Computed values

- Zr5In [Cmmm, No. 65]: GGA-PBEsol unit cell volume 262.3 Å³, number of atoms in the cell 12
- NiVSe3 [Ama2, No. 40]: r2SCAN+rVV10 cell volume (Z = 4) 419.6 Å³, volume per atom 20.98 Å³
- AsF3 [Pna2_1, No. 33]: r2SCAN+D3(BJ) (remark: doubtful) volume of the conventional unit cell (Z = 4) 247.7 Å³
- K3NaSn3Se8 [P4/nbm, No. 125]: r2SCAN+rVV10 unit cell volume 899.7 Å³, number of formula units Z 2, volume per atom 29.99 Å³